Within PET-OMAD-S (machine-learned potential), InAu₂Ti [Fm3̄m] is found to have an incompressibility of 133 GPa.
Within PBEsol, CuGeP₂ [I4̄2d] is found to have an incompressibility of 93 GPa.
Ba2VSi2O7Br [P4bm] was studied in r2SCAN+U, where its incompressibility equals 99 GPa.
LaI₂ [I4/mmm] was studied in r2SCAN+rVV10, where its incompressibility equals 26 GPa.
C15 Mg₂La [Fd3̄m] was studied in PBEsol, where its incompressibility equals 38 GPa.
Measurements on AlN (P63mc) find a bulk modulus of 207.9 GPa (hexagonal). Within PBEsol, AlN is found to have an incompressibility of 202 GPa.
heazlewoodite (Ni₃S₂) was studied in PBEsol, where its incompressibility equals 148 GPa.
Within MACE-MPA-0 (machine-learned potential), ordered In₁.₅Al₀.₅O₃ [R3] is found to have an incompressibility of 165 GPa.
Al₃Pt [P6̄m2] was studied in PBEsol, where its incompressibility equals 113 GPa.
GaYN₂ [P3m1] was studied in PET-MAD-S 1.6 (machine-learned potential), where its incompressibility equals 129 GPa.
A15 HgTi₃ was studied in PBE, where its incompressibility equals 119 GPa.
B₂C₂N [I4₁/amd] was studied in r2SCAN, where its incompressibility equals 364 GPa.
Within PBEsol, L12 Rh₃Ti is found to have an incompressibility of 261 GPa.
PtS [P4₂/mmc] (-3% equibiaxial strain in (001)) was studied in PBEsol, where its incompressibility equals 165 GPa.
Within r2SCAN+rVV10, yavapaiite-type BaMoP₂O₈ is found to have an incompressibility of 68 GPa.
Experiment gives SrS (Fm-3m) at ambient pressure a bulk modulus of 58 GPa. rock-salt SrS [Fm-3m] (at 3 GPa) was studied in PBEsol, where its incompressibility equals 66 GPa.